Computed values

When electrons in Te2O3F2 (P-1) is calculated with HSE06 with spin–orbit coupling, the Seebeck coefficient α for a doping density of 1e+18/cm³ at 600 K is -671 μV K⁻¹, the Seebeck coefficient α for a doping density of 1e+19/cm³ at 600 K is -473 μV K⁻¹, the Seebeck coefficient α for a doping density of 1e+20/cm³ at 600 K is -280 μV K⁻¹ and the Seebeck coefficient α for a doping density of 1e+21/cm³ at 600 K is -114 μV K⁻¹.

When free holes in Al₆Ge₅ (R-3c, no. 167) is calculated with HSE06 with spin–orbit coupling, the Seebeck coefficient α for a doping density of 1e+18/cm³ at 600 K is 533 μV K⁻¹, the Seebeck coefficient α for a doping density of 1e+19/cm³ at 600 K is 344 μV K⁻¹, the Seebeck coefficient α for a doping density of 1e+20/cm³ at 600 K is 182 μV K⁻¹ and the Seebeck coefficient α for a doping density of 1e+21/cm³ at 600 K is 105 μV K⁻¹.

We ran HSE06 with spin–orbit coupling on free holes in Na₂Sb₂(C₂O₄)F₆ (C2/c, no. 15) and found that its Seebeck coefficient α for a doping density of 1e+18/cm³ at 600 K is 738 μV K⁻¹, its Seebeck coefficient α for a doping density of 1e+19/cm³ at 600 K is 540 μV K⁻¹, its Seebeck coefficient α for a doping density of 1e+20/cm³ at 600 K is 342 μV K⁻¹ and its Seebeck coefficient α for a doping density of 1e+21/cm³ at 600 K is 154 μV K⁻¹.

When mobile electrons in NaCl-type caesium fluoride is calculated with r²SCAN with spin–orbit coupling, the Seebeck coefficient α for a doping density of 1e+18/cm³ at 600 K is -599 μV K⁻¹, the Seebeck coefficient α for a doping density of 1e+19/cm³ at 600 K is -404 μV K⁻¹, the Seebeck coefficient α for a doping density of 1e+20/cm³ at 600 K is -227 μV K⁻¹ and the Seebeck coefficient α for a doping density of 1e+21/cm³ at 600 K is -85 μV K⁻¹.

We ran r²SCAN with spin–orbit coupling on free holes in CuAu-ordered In₀.₅Ga₀.₅P and found that its Seebeck coefficient α for a doping density of 1e+18/cm³ at 600 K is 592 μV K⁻¹, its Seebeck coefficient α for a doping density of 1e+19/cm³ at 600 K is 396 μV K⁻¹, its Seebeck coefficient α for a doping density of 1e+20/cm³ at 600 K is 216 μV K⁻¹ and its Seebeck coefficient α for a doping density of 1e+21/cm³ at 600 K is 88 μV K⁻¹.

We ran HSE06 with spin–orbit coupling on free holes in Ag₂InGaTe₄ (I-42m, no. 121) and found that its Seebeck coefficient α for a doping density of 1e+18/cm³ at 600 K is 467 μV K⁻¹, its Seebeck coefficient α for a doping density of 1e+19/cm³ at 600 K is 319 μV K⁻¹, its Seebeck coefficient α for a doping density of 1e+20/cm³ at 600 K is 165 μV K⁻¹ and its Seebeck coefficient α for a doping density of 1e+21/cm³ at 600 K is 66 μV K⁻¹.

When mobile electrons in rocksalt burnt lime is calculated with HSE06 with spin–orbit coupling, the Seebeck coefficient α for a doping density of 1e+18/cm³ at 600 K is -615 μV K⁻¹, the Seebeck coefficient α for a doping density of 1e+19/cm³ at 600 K is -418 μV K⁻¹, the Seebeck coefficient α for a doping density of 1e+20/cm³ at 600 K is -226 μV K⁻¹ and the Seebeck coefficient α for a doping density of 1e+21/cm³ at 600 K is -75 μV K⁻¹.

We ran HSE06 with spin–orbit coupling on mobile electrons in LiH₄IO₆·H₂O (P-1, no. 2) and found that its Seebeck coefficient α for a doping density of 1e+18/cm³ at 600 K is -555 μV K⁻¹, its Seebeck coefficient α for a doping density of 1e+19/cm³ at 600 K is -358 μV K⁻¹, its Seebeck coefficient α for a doping density of 1e+20/cm³ at 600 K is -173 μV K⁻¹ and its Seebeck coefficient α for a doping density of 1e+21/cm³ at 600 K is -44 μV K⁻¹.